DFT results

* Hf₅ScRu₄Ga₂ (I4/mmm): PET-OMAD-S (machine-learned potential) unit cell volume (Z = 2) 406.0 Å³